Simulation summary

- CoIr4 (I4/m): r2SCAN unit cell volume 136.5 Å³, number of atoms in the cell 10
- YCoMnO5 (P21/c): r2SCAN+U unit cell volume 331.8 Å³, number of formula units Z 4
- Ni3Sn-type Ti<sub>3</sub>In: r2SCAN unit cell volume 144.0 Å³, number of formula units Z 2
- AuAgCo<sub>2</sub>In<sub>2</sub> (No. 156): r2SCAN unit cell volume (Z = 1) 100.4 Å³, volume per atom 16.73 Å³
- SnSi<sub>7</sub>C<sub>5</sub>Ge<sub>3</sub> (No. 6): PBEsol unit cell volume (16 atoms) 218.0 Å³, volume per atom 13.63 Å³
- FePd<sub>6</sub>Ag (No. 123): r2SCAN unit cell volume (8 atoms) 119.4 Å³
- CsCaErCl<sub>6</sub> (No. 149): r2SCAN+rVV10 unit cell volume 314.1 Å³, number of atoms in the cell 9
- Sc<sub>4</sub>Sb<sub>3</sub>Se (No. 65): r2SCAN unit cell volume 387.2 Å³, number of formula units Z 2
- CuZn<sub>2</sub>WO<sub>6</sub> (No. 14): r2SCAN unit cell volume 212.2 Å³, number of atoms in the cell 20
- Cu<sub>2</sub>BiInSe<sub>4</sub> (No. 121): vdW-DF3-opt2 unit cell volume (Z = 2) 419.5 Å³
- NbSiSe<sub>3</sub> (No. 148): r2SCAN+rVV10 unit cell volume (hexagonal axes) 692.4 Å³, number of atoms in the cell 30
- WRu2Ir (Cmcm): MACE-MPA-0 (machine-learned potential) unit cell volume 233.2 Å³, number of formula units Z 4
- Ta<sub>2</sub>Ru (No. 136): PBEsol unit cell volume 487.2 Å³, number of formula units Z 10
- PdCu<sub>5</sub>Al<sub>2</sub> (No. 115): r2SCAN unit cell volume 100.1 Å³, number of formula units Z 1, volume per atom 12.51 Å³
- ScMg2Pt3 (P4/mmm): r2SCAN unit cell volume 97.62 Å³, number of formula units Z 1, volume per atom 16.27 Å³
- Be2SeS (P-4m2): LDA unit cell volume 60.54 Å³, number of atoms in the cell 4, volume per atom 15.14 Å³
- CaAgGe (No. 189): r2SCAN unit cell volume 192.7 Å³, number of atoms in the cell 9, volume per atom 21.41 Å³
- NaUO<sub>4</sub> (No. 166): r2SCAN+SOC unit cell volume (hexagonal axes) 237.8 Å³, number of formula units Z 3, volume per atom 13.21 Å³
- Ba2CuO2(BO3) (C2/m): r2SCAN unit cell volume 1147 Å³, number of atoms in the cell 72
- V<sub>3</sub>CS (No. 63): r2SCAN unit cell volume (20 atoms) 224.6 Å³
- rocksalt YSe (No. 225): r2SCAN+rVV10 unit cell volume 189.0 Å³, number of atoms in the cell 8, volume per atom 23.62 Å³
- NbRhAl5 (P4/mmm): r2SCAN unit cell volume (Z = 1) 112.3 Å³
- Cs3H2F (Cmcm): HSE06 unit cell volume (Z = 4) 737.6 Å³
- Al4SiAs2Te (I-4): r2SCAN unit cell volume (Z = 2) 393.1 Å³